When rhombohedral La$_{2}$Pd$_{6}$Ga (No. 166) is calculated with DFT (r2SCAN), the states at the Fermi level is 0.35 per eV per atom.